First-principles data

According to PET-MAD-S 1.6 (machine-learned potential), Y<sub>4</sub>GaN<sub>5</sub> (space group #71) has a volume of the conventional unit cell (20 atoms) of 275.7 Å³. According to MACE-MPA-0 (machine-learned potential), Pd2NiSn4 (space group R-3m) has a volume of the unit cell (hexagonal axes) of 442.6 Å³ and a number of atoms in the cell of 21. At the PBEsol level, CoNiSi<sub>4</sub> (space group #12) shows a unit cell volume (Z = 4) of 303.4 Å³ and a volume per atom of 12.64 Å³. At the r2SCAN level, Nb4Co3 (space group P6/mmm) shows a volume of the conventional unit cell of 100.9 Å³ and a number of atoms in the cell of 7. At the r2SCAN level, Gd<sub>2</sub>Zn<sub>2</sub>O<sub>5</sub> (space group #10) shows a volume of the unit cell of 366.7 Å³ and a number of atoms in the cell of 27. At the PBEsol level, Mg<sub>3</sub>SSe<sub>2</sub> (space group #164) shows a volume of the conventional unit cell (6 atoms) of 115.4 Å³. At the PBEsol level, VZr2NbO8 (space group Cmm2) shows a volume of the conventional unit cell (24 atoms) of 282.8 Å³. At the OFR2 level, Ba2CuAl7 (space group P-4m2) shows a unit cell volume (Z = 1) of 224.6 Å³ and a volume per atom of 22.46 Å³. At the rigid-ion Morse (force field) level, cubic perovskite CaTiO<sub>3</sub> shows a unit cell volume of 56.97 Å³, a number of formula units Z of 1 and a volume per atom of 11.39 Å³. According to HISS, Pb<sub>2</sub>HfZrO<sub>6</sub> (space group #1) has a cell volume of 142.9 Å³ and a number of formula units Z of 1. According to r2SCAN, TlFeVSe3 (space group P21/m) has a volume of the conventional unit cell (Z = 2) of 282.1 Å³. At the PBEsol level, InTlS<sub>2</sub> (space group #140) shows a unit-cell volume of 403.0 Å³ and a number of atoms in the cell of 16. According to PET-OMat-S (machine-learned potential), Ca<sub>3</sub>AlO (space group #221) has a volume of the conventional unit cell (5 atoms) of 113.9 Å³. At the r2SCAN level, chalcopyrite AuInTe<sub>2</sub> shows a cell volume (16 atoms) of 533.8 Å³ and a volume per atom of 33.36 Å³. According to PET-OMat-S (machine-learned potential), CoPd3Si4 (space group Pm) has a unit cell volume of 113.4 Å³ and a number of atoms in the cell of 8. According to r2SCAN, TiTa<sub>2</sub>W<sub>3</sub> (space group #123) has a cell volume V of 99.13 Å³ and a number of atoms in the cell of 6. At the PBEsol level, Ni<sub>5</sub>AgP (space group #123) shows a unit-cell volume of 82.27 Å³ and a number of formula units Z of 1. At the r2SCAN+rVV10 level, Cs2Mn3Se4 (space group Ibam) shows a cell volume V of 1040 Å³, a number of atoms in the cell of 36 and a volume per atom of 28.88 Å³. According to r2SCAN+rVV10, Na<sub>3</sub>LaNd<sub>2</sub>Se<sub>6</sub> (space group #12) has a volume of the unit cell (Z = 2) of 654.0 Å³. At the PBE level, InGaP2 (space group R3m) shows a volume of the conventional unit cell (hexagonal axes) of 567.0 Å³, a number of atoms in the cell of 24 and a volume per atom of 23.62 Å³. According to PBE, HfSiSn2O8 (space group Immm) has a unit cell volume of 276.1 Å³ and a number of formula units Z of 2. At the PBEsol level, AlPO<sub>4</sub> (space group #4) shows a conventional cell volume of 190.9 Å³, a number of atoms in the cell of 12 and a volume per atom of 15.90 Å³. At the MACE-MPA-0 (machine-learned potential) level, Nb<sub>3</sub>CuAu<sub>2</sub>Zn<sub>6</sub> (space group #65) shows a unit cell volume (24 atoms) of 374.2 Å³. According to WC, ScGa<sub>2</sub>AlO<sub>6</sub> (space group #146) has a unit cell volume (hexagonal axes) of 298.6 Å³, a number of atoms in the cell of 30 and a volume per atom of 9.953 Å³.